First-principles data

We ran DFT-r2SCAN on Ag3Sb (Pmmn, orthorhombic) and found that its average phonon frequency of the Ag atoms is 79 cm^-1 and its average phonon frequency of the Sb atoms is 93 cm^-1.

We ran DFT-r2SCAN on Zn2SiO4 (R-3) and found that its average phonon frequency of the Zn atoms is 191 cm^-1, its average phonon frequency of the Si atoms is 585 cm^-1 and its average phonon frequency of the O atoms is 501 cm^-1.

We ran DFT-r2SCAN on Mg9Si5 (P63/m, hexagonal) and found that its average phonon frequency of the Mg atoms is 206 cm^-1 and its average phonon frequency of the Si atoms is 240 cm^-1.

We ran DFT-r2SCAN on Sr4BiO6 (R-3c, rhombohedral) and found that its ⟨ω_ph⟩ is 214 cm^-1, its Θ_D from the first moment of the phonon DOS is 411 K, its widest phononic band gap is 0 cm^-1, its zero-point energy is 39.8 meV per atom and its specific heat at constant volume at 298 K is 0.376 J/g·K.

We ran r2SCAN+rVV10 on lanthanum diselenide (LaSe2) (P21/c, monoclinic) and found that its average phonon frequency of the La atoms is 108 cm^-1 and its average phonon frequency of the Se atoms is 134 cm^-1.

When sodium octafluoroprotactinate(V) (Na3PaF8) (I4/mmm, tetragonal) is calculated with DFT-r2SCAN, the average phonon frequency of the Na atoms is 180 cm^-1, the average phonon frequency of the Pa atoms is 153 cm^-1 and the average phonon frequency of the F atoms is 279 cm^-1.

We ran r2SCAN+rVV10 on Cs2(N3)Br (P4/mbm, tetragonal) and found that its average phonon frequency of the Cs atoms is 59 cm^-1, its average phonon frequency of the N atoms is 610 cm^-1 and its average phonon frequency of the Br atoms is 71 cm^-1.

When ordered Hg0.5Cd0.5Te (R3m, rhombohedral) is calculated with r2SCAN+rVV10, the average phonon frequency of the Hg atoms is 58 cm^-1, the average phonon frequency of the Cd atoms is 94 cm^-1 and the average phonon frequency of the Te atoms is 108 cm^-1.

When La5CuBi3 (P63/mcm, hexagonal) is calculated with r2SCAN+rVV10, the average phonon frequency of the La atoms is 88 cm^-1, the average phonon frequency of the Cu atoms is 93 cm^-1 and the average phonon frequency of the Bi atoms is 74 cm^-1.

When Sn3Te4 (R-3m, rhombohedral) is calculated with r2SCAN+rVV10, the average phonon frequency of the Sn atoms is 90 cm^-1 and the average phonon frequency of the Te atoms is 88 cm^-1.

When Sr3CoRuO6 (C2/c, monoclinic) is calculated with r2SCAN+U, the average phonon frequency of the Sr atoms is 147 cm^-1, the average phonon frequency of the Co atoms is 176 cm^-1, the average phonon frequency of the Ru atoms is 257 cm^-1 and the average phonon frequency of the O atoms is 383 cm^-1.

When KMgBO3 (P213, cubic) is calculated with DFT-r2SCAN, the average phonon frequency of the K atoms is 134 cm^-1, the average phonon frequency of the Mg atoms is 318 cm^-1, the average phonon frequency of the B atoms is 921 cm^-1 and the average phonon frequency of the O atoms is 472 cm^-1.

When ZrAl4C4 (P-3m1, trigonal) is calculated with DFT-r2SCAN, the ⟨ω_ph⟩ is 450 cm^-1, the Θ_D from the first moment of the phonon DOS is 863 K, the widest phononic band gap is 22 cm^-1, the zero-point energy is 83.6 meV per atom and the specific heat at constant volume at 298 K is 0.616 J/g·K.

We ran DFT-r2SCAN on orthorhombic OsB2 (Pmmn) and found that its average phonon frequency of the Os atoms is 164 cm^-1 and its average phonon frequency of the B atoms is 624 cm^-1.

When Mo5As4 (I4/m, tetragonal) is calculated with DFT-r2SCAN, the average phonon frequency of the Mo atoms is 192 cm^-1 and the average phonon frequency of the As atoms is 203 cm^-1.

When ordered CuIn0.5Al0.5Se0.5S1.5 (P1, triclinic) is calculated with DFT-r2SCAN, the average phonon frequency of the Cu atoms is 110 cm^-1, the average phonon frequency of the In atoms is 125 cm^-1, the average phonon frequency of the Al atoms is 318 cm^-1, the average phonon frequency of the Se atoms is 161 cm^-1 and the average phonon frequency of the S atoms is 271 cm^-1.